DFT results

Compound	Symmetry	System	Theory	MLIP ordering energy (MLIP-relaxed cells, no DFT relaxation) [meV/atom]
MgMn7O8 (magnesium manganese oxide)	P-42m, tetragonal	pair: Mg Mn	a learned potential, in random cells that it relaxed and DFT didn't	1